crystal; space group; theory; remark; formation energy [eV/atom]
PtCo3; Pm-3m; WC; -; 0.0
rhombohedral CdTl₃Li₃Br₈; No. 166; r2SCAN+rVV10; -; -1.2
alpha-CaGe₂; -; r²SCAN; -; -0.6
cubic In₄Mn₁₂B₃; No. 229; r²SCAN; -; -0.1
triclinic GaKSi₇Te₁₂; No. 1; HSE; -; -0.2
rhombohedral Al₅As₂Bi₃; No. 160; r²SCAN; -; -0.2
monoclinic Ga₂La₂PbSrO₈; No. 4; r²SCAN; -; -2.7
orthorhombic CuTlFrF₆; No. 74; r²SCAN; -; -2.2
monoclinic Hf₂P₂O₁₂S; No. 7; r2SCAN+rVV10; -; -2.8
trigonal Zn₇CdS₇Se; No. 156; optB88-vdW; doubtful: it includes the strain energy of another functional's geometry; -0.9
trigonal Ga₆NSb₅; No. 156; HSE; doubtful: it includes the strain energy of another functional's geometry; 0.0
Cs2Pm2ZrSe6; C2/m; r2SCAN+rVV10; -; -1.9
orthorhombic ZnTmCsTe₃; No. 63; B3LYP; -; -1.3
orthorhombic CoIr₂W; No. 40; rMS-RPBEl; -; -0.2
orthorhombic MnLaN₂; No. 59; r²SCAN; -; -1.1
cubic WCoBa₂O₆; No. 225; r2SCAN+rVV10; -; -2.7
Hf2GeAs; P4/mmm; r²SCAN; -; -0.9
orthorhombic Ga₆Ru₅; No. 71; r²SCAN; -; -0.3
cubic Zn₂Si; No. 225; HSE; -; 0.1
trigonal Ta₂Mo₂S₅Te₃; No. 156; r2SCAN+rVV10; -; -0.8
monoclinic Al₃GaN₃P; No. 8; r²SCAN; -; -0.9
triclinic C₁₈H₁₇NO₃S; No. 2; r2SCAN+rVV10; -; -0.1
monoclinic Pt₂SnHfS₈; No. 12; r²SCAN; -; -0.8
tetragonal Au₂NiFe; No. 99; PET-OMat-S (machine-learned potential); -; 0.1